DFT results

Zr₂Si (I4/mcm)
functional: PET-MAD corrected by r2SCAN, by thermodynamic integration
m.p. calculated with a potential corrected by density functional theory: 2393 K
ΔH_fus (DFT-corrected potential): 117.9 kJ/mol
volume change on melting (DFT-corrected potential): 6.7 %
observed: melting point = 1925 °C (incongruent (peritectic))

TlMn₃I₈ (R3̄m)
functional: r2SCAN+U+rVV10
E_above_hull: 40 meV/atom
total density of states (TDOS) at EF: 0.23 per eV per atom
bare Sommerfeld coefficient: 6.5 mJ/(mol K²)
density ρ: 5.32 g/cm³
ΔEf with SOC: -0.700 eV atom⁻¹

Ba₂NbSnO₆ (P4/mmm)
functional: PBEsol+DMFT
Sommerfeld coefficient γ: 13.12 mJ/(mol K²)

LaPdP (P63/mmc)
functional: r2SCAN meta-GGA
E_above_hull: 0.0 meV/atom
crystal binding energy relative to isolated atoms: 5.24 eV atom⁻¹
total density of states (TDOS) at EF: 0.17 per eV per atom
bare Sommerfeld coefficient: 1.20 mJ/(mol K²)
density ρ: 7.24 g/cm³

Hf₆ZrTi₂ (P6/mmm)
functional: r2SCAN meta-GGA
E_above_hull: 60 meV/atom
crystal binding energy relative to isolated atoms: 5.87 eV atom⁻¹
total density of states (TDOS) at EF: 0.72 per eV per atom
bare Sommerfeld coefficient: 15.30 mJ/(mol K²)
density ρ: 10.86 g/cm³
ΔEf with SOC: 0.049 eV atom⁻¹

CoPd₂ZrO₆ (C2/m)
functional: PET-OMat, harmonic, at constant volume, on a structure that the potential relaxed and DFT didn't
harmonic heat capacity at 298 K by a learned potential: 196 J/(mol K)

infinite-layer CaCuO₂, +3% biaxial strain in the (100) plane
functional: PBEsol+DMFT
Sommerfeld coefficient γ: 3.884 mJ/(mol K²)

TaNiAl₂ (P4/mmm)
functional: PBEsol+DMFT
Sommerfeld coefficient γ: 4.784 mJ/(mol K²)

Ba6Ru3O14 (P3)
functional: r2SCAN meta-GGA
E_above_hull: 99 meV/atom
crystal binding energy relative to isolated atoms: 5.22 eV atom⁻¹
total density of states (TDOS) at EF: 0.39 per eV per atom
bare Sommerfeld coefficient: 21.2 mJ/(mol K²)
density ρ: 5.44 g/cm³

Ti₃GeO (Cmcm)
functional: PBEsol+DMFT
Sommerfeld coefficient γ: 7.815 mJ/(mol K²)

C2H2O4Pb (P212121)
functional: r2SCAN+rVV10
isochoric molar heat capacity at 50 K: 40.5 J/(mol K)
isochoric molar heat capacity at 100 K: 81.9 J/(mol K)
isochoric molar heat capacity at 200 K: 113.4 J/(mol K)
isochoric molar heat capacity at 298 K: 128.7 J/(mol K)
isochoric molar heat capacity at 600 K: 165.6 J/(mol K)
isochoric molar heat capacity at 1000 K: 192.6 J/(mol K)

Se₅₂As₃₉Te₉ glass
functional: r2SCAN+rVV10
remark: a learned potential made the glass
vibrational entropy (300 K): 5.15 k_B per atom
zero-point vibrational energy (ZPVE): 25.1 meV/atom